Simulation summary

Calculations on zinc hydride (ZnH$_2$) in Pbcn with DFT (PBEsol) yield a density of 4.506 g/cm³, a mean distance to the nearest neighbour of 1.774 Å, a lattice constant a of 4.174 Å, a lattice constant b of 5.224 Å, a lattice constant c of 4.556 Å and a mean distance from the Zn site to its 6 nearest neighbours of 1.832 Å.

Calculations on Ir$_2$ZnSn in I4/mmm with r2SCAN meta-GGA yield a permittivity at 633 nm (ε1) of -0.31 and a permittivity at 633 nm (ε2) of 13.

With r2SCAN meta-GGA, we obtain for La$_3$Bi$_5$O$_{12}$ in I-43m (remark: without LO-TO splitting) a highest zone-center phonon of 622 cm⁻¹.

Calculations on In$_2$SnSe$_3$ in P2$_1$/m with rev-vdW-DF2 yield a volume of 26.6 Å³ per atom.

With r2SCAN meta-GGA, we obtain for HfZr4Ru in C2/m a bulk modulus of 115 GPa.

With DFT (PBEsol), we obtain for InGaSe2 in Pmn21 a volume of 23.6 Å³ per atom.

Calculations on W5Ir4Ni in P4/mmm with DFT (PBEsol) yield a lowest optical phonon at the zone centre (negative if imaginary) of 53.01 cm⁻¹.

With DFT (PBEsol), we obtain for Sc$_2$CuSi$_2$ in P4/mbm (in the Sc$_2$AgSi$_2$ lattice) a resistivity from phonons at 300 K (in the basal plane) of 38.70 μΩ cm, a resistivity from phonons at 300 K (along c) of 42.05 μΩ cm, an electron-phonon coupling constant λ of 0.442 and an electrons' mean free path at 300 K of 4.272 nm.

Calculations on LaY$_3$S$_6$ in P2$_1$/m with r2SCAN meta-GGA yield a gap slope with pressure of -36.2 meV/GPa, a calculated gap slope with log volume of 2.69 eV, a calculated least direct gap slope with log volume of 2.69 eV and a hydrostatic bulk modulus of 74.5 GPa.

Calculations on LaPdCuP$_2$ in I-4m2 with r2SCAN meta-GGA yield a permittivity at 633 nm (ε1) of 6.1 and a permittivity at 633 nm (ε2) of 15.

Calculations on electrons in Y2CdGe2 in P4/mbm with HSE06 + SOC yield a Seebeck coefficient at 300 K (doping 1e+18 per cm³) of -1 μV/K, a Seebeck coefficient at 300 K (doping 1e+19 per cm³) of -1 μV/K, a Seebeck coefficient at 300 K (doping 1e+20 per cm³) of -1 μV/K and a Seebeck coefficient at 300 K (doping 1e+21 per cm³) of 1 μV/K.

With r²SCAN+rVV10 with HSE06 band edges, we obtain for a Li dopant on a Cd site in MgCd$_2$Te$_3$ in Cc (site at 0.0 0.42 0.0, multiplicity 4, Wyckoff letter a) a transition level above valence band (0/-1) of 0.10 eV and a transition level below conduction band (0/-1) of 2.05 eV.

With r²SCAN with HSE06's shift, we obtain for Si$_{0.53}$Ba$_{0.31}$B$_{0.16}$O$_{0.839}$N$_{0.514}$ glass (remark: a learned potential made the glass) a calculated Tauc gap of 4.954 eV and a refractive index at 633 nm of 1.761.

Calculations on bis(pentafluorophenyl) telluride (C$_{12}$TeF$_{10}$) in P2$_1$ with HSE06 hybrid DFT yield a calculated band gap of 3.74 eV.

Calculations on Rb3Co2PaO6 in C2/m with r²SCAN+U yield a field gradient Vzz (Co) of 8.01 ×10²¹ V/m², a field gradient's asymmetry (Co) of 0.05, a quadrupole coupling size (Co) of 81.4 MHz and a highest NQR line (Co) of 17.4 MHz.

With HSE06 hybrid DFT, we obtain for Tl$_4$BiF$_7$ in C2/m a calculated least direct gap of 3.97 eV, a calculated band gap with spin-orbit coupling of 3.56 eV and a calculated least direct gap with spin-orbit coupling of 3.68 eV.

Calculations on LaCuAl$_2$Ga in I4mm (biaxially strained by +1.5% in the (001) plane) with MACE-MPA-0 (machine-learned potential) yield a lowest optical phonon at the zone centre (negative if imaginary) of 93.72 cm⁻¹.

With r2SCAN meta-GGA, we obtain for Y$_2$FeCoSi$_4$ in Amm2 a cohesive energy of 5.17 eV/atom and a density of 5.11 g/cm³.

Calculations on electrons in ScNiP in Pnma with r²SCAN + SOC (remark: The undoped crystal's own electrons and holes change the coefficient by 10 μV/K or more up to 10²⁰ per cm³ at 300 K, up to 10²¹ at 600 K and up to 10²¹ at 900 K, and the second set's often at heavier doping and lower temperature too. Those values hang on the overlap, and on giving electrons and holes the same relaxation time. r2SCAN can close a real gap. HSE06 gives these bands no gap) yield a highest power factor over relaxation time (300 K) of 16 ×10¹⁰ W/(m K² s), a highest power factor over relaxation time (600 K) of 39 ×10¹⁰ W/(m K² s) and a highest power factor over relaxation time (900 K) of 44 ×10¹⁰ W/(m K² s).

Calculations on Zr5Zn2 in C2/c with r2SCAN meta-GGA yield a states at the Fermi level per eV per atom of its element (Zr 4d) of 0.78 and a states at the Fermi level per eV per atom of its element (Zn 3d) of 0.014.

With r2SCAN meta-GGA, we obtain for Pd$_6$Cu$_5$Te in Immm an elastic constant (C11) of 224 GPa, an elastic constant (C12) of 153 GPa, an elastic constant (C13) of 108 GPa, an elastic constant (C22) of 173 GPa, an elastic constant (C23) of 147 GPa and an elastic constant (C33) of 210 GPa.

Calculations on Ca$_2$Ga in Pnma with r2SCAN meta-GGA yield a shear modulus of 17.5 GPa, a Young's modulus of 44.2 GPa, a Poisson ratio of 0.26, a density of 2.85 g/cm³, a hydrostatic bulk modulus of 30.6 GPa and a universal anisotropy index of 0.58.

Calculations on Ca$_2$YSc in P4mm with r2SCAN meta-GGA yield a field gradient Vzz (Y) of 2.19 ×10²¹ V/m², a field gradient's asymmetry (Y) of 0.00, a field gradient Vzz (Sc) of 2.26 ×10²¹ V/m², a field gradient's asymmetry (Sc) of 0.00, a quadrupole coupling size (Sc) of 12.0 MHz and a highest NQR line (Sc) of 2.57 MHz.

With r²SCAN+rVV10, we obtain for C$_2$H$_8$ClN$_5$O in P-1 a gap slope with pressure of 4.6 meV/GPa, a calculated gap slope with log volume of -0.07 eV, a calculated least direct gap slope with log volume of 0.14 eV and a hydrostatic bulk modulus of 16.4 GPa.

With r²SCAN+rVV10 with HSE06 band edges, we obtain for CuInSe$_2$ (101) (I-42d) covered by Ba$_2$ZnBi$_2$ (110) (Ibam) a valence offset (film less substrate) of 0.743 eV and a conduction offset (film less substrate) of 0.0333 eV.

Calculations on Na2Si6O13 in P21 with HSE06 hybrid DFT yield a calculated least direct gap of 6.80 eV.

Calculations on I$_4$Cl in P1 with r²SCAN+rVV10 yield a formation energy of -0.07 eV per atom.

With PBEsol+DMFT, we obtain for ZrCuF6 in Fm-3m (on the lattice of ZrAuF6) a calculated band gap of 6.79 eV.

Calculations on Ag$_6$CuF$_8$ in C2/m with HSE06 hybrid DFT yield a sizes of the largest moments within atomic spheres (Cu) of 0.81 μB.

With Boltzmann equation in the hybrid HSE06, we obtain for LaCuO$_3$ in R-3c (temperature: 300) (remark: without scattering by spins) a mean lattice thermal conductivity in HSE06 at 300 K of 2.7 W/(m K), a lattice thermal conductivity in its worst direction at 300 K by the Boltzmann equation in HSE06 of 2.48 W/(m K) and a ratio of the best direction's lattice thermal conductivity to the worst's at 300 K by the Boltzmann equation in HSE06 of 1.27.

With r²SCAN+rVV10, we obtain for Tl$_3$ScPu$_2$Se$_6$ in C2/m a band centre from the valence band top (filled shells, Pu 5f) of -0.59 eV, an electrons per atom (filled shells, Se 4p) of 4.5 and a band centre from the valence band top (filled shells, Se 4p) of -2.54 eV.

With r²SCAN+D4, we obtain for Rb$_4$HCl$_2$Br in P2/m a static dielectric constant of 6.0.